Computed values

With r²SCAN, we obtain for Ni9SnTa2 [P4/mmm] a density of electronic states at εF of 0.44 per eV per atom.
With r²SCAN, we obtain for BNbNi [Cmcm] an a-axis plasma energy of 4.0 eV, a b-axis plasma energy of 2.3 eV and a plasma energy along the c axis of 3.7 eV.